First-principles data

Ir$_6$Lu$_2$B (space group P4/mmm) by DFT-r2SCAN -> total magnetic moment per formula unit 0.00 Bohr magnetons
NbMn8Co3 (space group P3m1) by vdW-DF-C09 (remark: another spin order may be lower) -> total magnetic moment 3.36 μB per formula unit
CaTl$_4$F$_6$ (space group R-3) by DFT-r2SCAN -> magnetic moment 0.00 μB per formula unit
Ti$_{26}$La$_4$N$_{39}$ (space group P-1) by DFT-r2SCAN -> total magnetic moment 0.00 μB/formula unit
TcVHf (space group Imma) by DFT-r2SCAN -> magnetic moment per formula unit 0.00 μB
AlSr$_2$AsO$_6$ (space group Fm-3m) by DFT-r2SCAN -> net moment 0.00 μB/formula unit
ZnSr$_2$F$_6$ (space group C2/c) by DFT-r2SCAN -> total magnetic moment per formula unit 0.00 Bohr magnetons
InBa$_2$BSe$_5$ (space group P2/m) by DFT-PBE -> total spin moment per formula unit 0.00 μB
TaTiKO$_5$ (space group P2$_1$/m) by r²SCAN+U -> net moment 0.00 μB/formula unit
Zn$_2$Au$_4$FeMn (space group P4/mmm) by DFT-r2SCAN (remark: another spin order may be lower) -> total magnetic moment per formula unit 7.46 μB
Nb$_2$Y$_5$O$_{12}$ (space group C2/m) by DFT-r2SCAN -> net moment 0.00 μB/formula unit
TaCoSr$_2$O$_6$ (space group Fm-3m) by r²SCAN+U -> total spin moment per formula unit 0.00 μB